DFT results

| Formula | Symmetry | Theory | Result |
|---|---|---|---|
| In₃AlBa₂O₈ | P3, No. 143 | PBEsol+D3(BJ) | volume of the unit cell 246.1 Å³; number of formula units Z 1 |
| NaCl-type strontia | - | PET-OMAD-S+D3(BJ) (machine-learned potential) | cell volume (Z = 4) 130.6 Å³ |
| LaNa₂IO₆ | R-3, No. 148 | HSE06 | unit cell volume (hexagonal axes, 30 atoms) 413.7 Å³ |
| In₂AuPd | P-3m1, No. 164 | HSE06 | conventional cell volume (Z = 1) 85.43 Å³ |
| TbRbSe₂ | R-3m, No. 166 | r2SCAN+rVV10 | unit-cell volume (hexagonal axes, 12 atoms) 363.2 Å³; volume per atom 30.27 Å³ |
| SnPd | Cmcm, No. 63 | SevenNet-l3i5 (machine-learned potential) | unit cell volume 156.2 Å³; number of atoms in the cell 8 |
| Ir₄Os₄Co | I4/mmm, No. 139 | PBE | cell volume V 252.7 Å³; number of atoms in the cell 18 |
| TlPbI₃ (thallium lead iodide) | Cmcm, No. 63 | BLYP | cell volume (20 atoms) 967.4 Å³ |
| Hf₂Si₃Ge₅ | R3m, No. 160 | PET-OMat-S (machine-learned potential) | unit cell volume (hexagonal axes) 731.7 Å³; number of formula units Z 3 |
| Ga₅IrSr | P4/mmm, No. 123 | r2SCAN | unit cell volume 136.6 Å³; number of formula units Z 1 |
| Pb4SnSSe4 | C2/m | PET-OMAD-S (machine-learned potential) | cell volume V (20 atoms) 549.2 Å³ |
| Cs₆LaScAs₄O₁₆ | P2/m, No. 10 | r2SCAN | unit cell volume 534.5 Å³; number of formula units Z 1; volume per atom 19.09 Å³ |
| Pt₈MoV | P4/m, No. 83 | PBEsol | conventional cell volume 147.4 Å³; number of atoms in the cell 10 |
| ordered In₀.₆Al₀.₄Sb | R3m, No. 160 | r2SCAN | volume of the unit cell (hexagonal axes, 30 atoms) 984.2 Å³ |
| Zr₃HfSi₄S₄ | I4mm, No. 107 | r2SCAN | unit cell volume 406.9 Å³; number of atoms in the cell 24 |
| AlScCu₂O₄ | P-3m1, No. 164 | RPBE | volume of the unit cell 95.75 Å³; number of atoms in the cell 8 |